{"formula": "Li2NiSn", "sg": "F-43m", "xc": "r2SCAN meta-GGA", "unit-cell volume [Å³]": 229.9, "number of atoms in the cell": 16}
{"formula": "PbSiO4", "sg": "I-4", "xc": "DFT-LDA", "remark": "doubtful: it relaxed to a cell whose proportions differ from the given one's by over 8%", "unit-cell volume (Z = 2) [Å³]": 205.1}
{"formula": "Fe2NiPt", "sg": "R-3m", "xc": "DFT (PBEsol)", "unit-cell volume (hexagonal axes) [Å³]": 148.0, "number of formula units Z": 3}
{"formula": "CrGe2LiO6 pyroxene", "xc": "HSEsol", "unit-cell volume [Å³]": 422.8, "number of formula units Z": 4}
{"formula": "ordered Sn0.375Ge0.375Si0.25", "sg": "P3m1", "xc": "DFT-LDA", "unit-cell volume (8 atoms) [Å³]": 200.9}
{"formula": "HgSnTe4Zn2", "sg": "I-4", "xc": "DFT (PBEsol)", "unit-cell volume (Z = 2) [Å³]": 531.1}
{"formula": "Hf2PtSi2", "sg": "Immm", "xc": "DFT-LDA", "unit-cell volume [Å³]": 159.2, "number of formula units Z": 2}
{"formula": "Pd4PtTi5", "sg": "P4/mmm", "xc": "r2SCAN meta-GGA", "unit-cell volume [Å³]": 154.2, "number of atoms in the cell": 10, "volume per atom [Å³]": 15.42}
{"formula": "CuO3Y", "sg": "Pnma", "xc": "r2SCAN+U", "unit-cell volume (20 atoms) [Å³]": 226.2}
{"formula": "Cd5O6Zn", "sg": "P-3m1", "xc": "DFT-LDA", "unit-cell volume (12 atoms) [Å³]": 144.7}
{"formula": "MgSnN2", "sg": "R-3m", "xc": "r2SCAN meta-GGA", "unit-cell volume (hexagonal axes) [Å³]": 134.5, "number of atoms in the cell": 12}
{"formula": "La8Sc7IrO24", "sg": "P-1", "xc": "HSE06 hybrid DFT", "unit-cell volume (Z = 1) [Å³]": 525.6}
{"formula": "Ir8Ni3", "sg": "C2/m", "xc": "DFT (PBEsol)", "unit-cell volume [Å³]": 289.8, "number of atoms in the cell": 22}
{"formula": "AsGa6N2P3", "sg": "P3m1", "xc": "r2SCAN+rVV10+SOC", "unit-cell volume [Å³]": 208.9, "number of atoms in the cell": 12}
{"formula": "Al4CoY", "sg": "Pmma", "xc": "r2SCAN meta-GGA", "unit-cell volume [Å³]": 202.1, "number of atoms in the cell": 12}
{"formula": "CuGaGe", "sg": "P4/nmm", "xc": "optB86b-vdW", "unit-cell volume (6 atoms) [Å³]": 100.4, "volume per atom [Å³]": 16.74}
{"formula": "AcCl6NaRb2", "sg": "P21/c", "xc": "r2SCAN+rVV10", "unit-cell volume [Å³]": 634.6, "number of atoms in the cell": 20}
{"formula": "AuCuTa2", "sg": "P4mm", "xc": "r2SCAN meta-GGA", "unit-cell volume [Å³]": 64.84, "number of formula units Z": 1}
{"formula": "γ''-NbNi3", "xc": "r2SCAN meta-GGA", "unit-cell volume [Å³]": 96.43, "number of formula units Z": 2}
{"formula": "HgInSbSe", "sg": "R3m", "xc": "r2SCAN meta-GGA", "unit-cell volume (hexagonal axes, Z = 3) [Å³]": 392.2, "volume per atom [Å³]": 32.69}
{"formula": "Ag4Ni2O9Te2", "sg": "Cm", "xc": "r2SCAN+U", "unit-cell volume [Å³]": 469.9, "number of atoms in the cell": 34}
{"formula": "GaHf2Ni2", "sg": "P4/mbm", "xc": "SevenNet-0 (machine-learned potential)", "unit-cell volume (10 atoms) [Å³]": 158.7}
{"formula": "ilmenite-type O3SiZn", "xc": "r2SCAN+rVV10", "unit-cell volume (hexagonal axes, 30 atoms) [Å³]": 267.0}
{"formula": "Sr3ZrHf2O9", "sg": "Cmmm", "xc": "MACE-MPA-0 (machine-learned potential)", "unit-cell volume (Z = 2) [Å³]": 431.8}